Computed values

orthorhombic CuNi$_3$O$_6$ in Cmmm / r²SCAN / width of the energy window where the principal components of Re ε differ in sign: 0.00 eV / C* value in CIELAB colour space: 2 / lightness in CIE L*a*b* colour space: 76 / CIE a*: 2 / CIELAB yellow-blue coordinate b*: 2 / solar absorptance α$_s$ (flat surface): 52 %